First-principles data

compound, space group, system, theory, remark, result
Ca2RhSi, P21/m, -, r2SCAN, -, site magnetic moment (max.) 0.11 μB; Js 0.00 T; abs(P(EF)) 0.00 %
gamma-GaSe, R3m, "Ta replacing Ga (site 2 of 2), 1 in 14", LDA, -, net spin magnetisation per cell 2 μB; maximum local spin moment 1.020 μB
monoclinic Gd4Ga2O9 (gadolinium gallium oxide), P21/c, -, r2SCAN, -, highest lattice vibrational frequency 799 cm^-1; first moment of the normalized phonon density of states 318 cm^-1; Debye temperature from the mean lattice vibrational frequency 609 K; widest gap in the phonon density of states 58 cm^-1; phonon zero-point energy EZP 59.1 meV per atom; isochoric specific heat capacity (298 K) 0.328 J/(g K)
ordered Hf0.5Zr0.5O2, Pc, "La replacing Hf adjacent to Sc replacing Hf, an ordered alloy", r2SCAN, the host may rearrange around La_Hf–Sc_Hf(+2); the host may rearrange around La_Hf(+1); the host may rearrange around Sc_Hf(+1), "Eb ((La_Hf-Sc_Hf)⁺² from La_Hf⁺¹ + Sc_Hf⁺¹, positive = bound) 0.58 eV"
monoclinic Ba2Pd3PtTl2In2(111) surface, C2, -, r2SCAN, -, γ_surf 0.74 J m-2
cubic MgO (magnesium oxide), Pm-3m, -, r2SCAN, -, 2p-projected electron count per O site in the occupied bands 5.5; band center ε_2p − E_VBM of occupied O states -2.82 eV
orthorhombic Y3NTe3, Pnma, -, r²SCAN+rVV10, -, calculated energy band gap 0.93 eV
In2Al3PAs4, I-4m2, +2.4% shear strain between [001] and [100], r2SCAN, -, lowest zone-centre optic mode frequency (negative when imaginary) 50.73 cm^-1; mean electronic dielectric constant ε∞ 9.283; directionally averaged long-wavelength refractive index 3.047
monoclinic BaIn2As2 (barium indium arsenide), P2/m, "(10-1) slab, top layer half a plane of Ba, then Ba, from the bulk band edges", r²SCAN+rVV10, -, surface electron affinity (EA) 1.61 eV
monoclinic TiS3 (titanium sulfide), P21/m, "Se replacing S, site 2e at 0.62 0.25 0.83, in the growth that favours it most", r²SCAN+rVV10 with HSE06 band edges, -, formation energy for EF in the middle of the band gap 0.24 eV
Ca2Ti2O5Se2, C2/m, -, r2SCAN, -, hull distance 102 meV per atom; E_coh 5.78 eV per atom; ρ 3.89 g/cm3
tetragonal CoPt4Cu intermetallic, P4/mmm, -, r2SCAN, "metallic, and in good metals electrons carry most of the heat", Pugh's ductility index (B/G) 2.70; vl 4.49 km s⁻¹; vt 2.23 km s⁻¹; average sound velocity 2.51 km s⁻¹; Debye temperature TD 309 K; minimum lattice contribution to the thermal conductivity 0.86 W/(m K)